At the PET-MAD-S 1.6 (machine-learned potential) level, RuPt<sub>5</sub> in C2/m, #12 shows a cell volume V (12 atoms) of 180.1 Å³ and a volume per atom of 15.01 Å³.

At the MACE-MPA-0 (machine-learned potential) level, Pt<sub>4</sub>SiGe<sub>3</sub> in Pm, #6 shows a cell volume V of 130.9 Å³ and a number of atoms in the cell of 8.

According to r2SCAN+rVV10, K<sub>3</sub>Er<sub>2</sub>YSe<sub>6</sub> in C2/m, #12 has a cell volume V (24 atoms) of 674.2 Å³ and a volume per atom of 28.09 Å³.

At the r2SCAN level, ZrCoP in Pnma, #62 shows a cell volume V of 165.5 Å³ and a number of atoms in the cell of 12.

At the r2SCAN+rVV10 level, KNaTeS<sub>2</sub> in Cmc2<sub>1</sub>, #36 shows a cell volume V of 520.8 Å³ and a number of formula units Z of 4.

According to r2SCAN, Tl3AsS4 in R3m has a cell volume V (hexagonal axes, 24 atoms) of 652.1 Å³.

At the r2SCAN level, Sr<sub>3</sub>AsClBr<sub>2</sub> in P4/mmm, #123 shows a cell volume V of 238.9 Å³, a number of atoms in the cell of 7 and a volume per atom of 34.13 Å³.

At the r2SCAN+rVV10 level, Be<sub>4</sub>MnN<sub>4</sub>F in I-4, #82 shows a cell volume V of 162.8 Å³, a number of formula units Z of 2 and a volume per atom of 8.140 Å³.

At the r2SCAN level, Pr<sub>2</sub>Pt in Pnma, #62 shows a cell volume V (12 atoms) of 336.7 Å³ and a volume per atom of 28.06 Å³.

At the r2SCAN level, PdSe<sub>2</sub> in Pa-3, #205 shows a cell volume V (Z = 4) of 243.4 Å³.

At the r2SCAN+D3(BJ) level, Lu2Si2O7 in C2/m shows a cell volume V (22 atoms) of 273.8 Å³.

According to r2SCAN+rVV10, RbNa<sub>2</sub>GaP<sub>2</sub> in Ibam, #72 has a cell volume V of 614.4 Å³ and a number of formula units Z of 4.

At the AM05 level, rhombohedral Bi shows a cell volume V (hexagonal axes) of 208.3 Å³, a number of atoms in the cell of 6 and a volume per atom of 34.72 Å³.

According to r2SCAN+D4, Mo<sub>2</sub>BC in Cmcm, #63 has a cell volume V of 164.0 Å³ and a number of atoms in the cell of 16.

At the r2SCAN level, Sr2C3 in C2/m shows a cell volume V (10 atoms) of 173.9 Å³.

At the r2SCAN+rVV10 level, NbTi<sub>2</sub>Ru in P4/mmm, #123 shows a cell volume V (Z = 1) of 63.74 Å³.